Calculations on Pr5Ge3C (P63/mcm) with r2SCAN yield an average interband ε₂ between 800 and 2500 nm of 22.
With HSE06, we obtain for zinc-blende CdSe (+1.2% biaxial strain in the (110) plane) a computed smallest direct gap of 1.406 eV. Experimentally, unstrained CdSe (zincblende, F-43m) has a band gap of 1.67 eV.
With r2SCAN, we obtain for LaZn₃P₃ (Pnma) a V/N of 19.5 A^3/atom.
With r2SCAN, we obtain for NiPt6Cu2 (Fmmm) a plasma frequency of 4.56 eV, a root-mean-square Fermi velocity of 3.62 ×10⁵ m/s, a ρλ of 10.4 ×10⁻¹⁶ Ω m², a minimum plasma frequency of 2.74 eV, a largest principal plasma frequency of 5.32 eV and a ρλ along the most favorable axis of 8.09 ×10⁻¹⁶ Ω m².
With r2SCAN+rVV10, we obtain for the orthorhombic SiS₂ (010)/tetragonal K₂MgH₄ (001) interface a work of separation per unit area of 0.164 J/m^2, a shortest interatomic distance across the interface of 3.55 angstrom and a dipole-induced potential shift at the interface of 0.105 eV.
With HSE06, we obtain for AlGeO₃ (P3̄) a V/N of 11.5 A^3/atom.
With r2SCAN+rVV10, we obtain for ordered VTe₀.₅Se₁.₅ (P6̄m2) a DOS at the Fermi level of 0.11 per eV per atom.
With HSE06, we obtain for LiCaCoF6 (C2/c) a computed minimum direct band gap of 4.09 eV.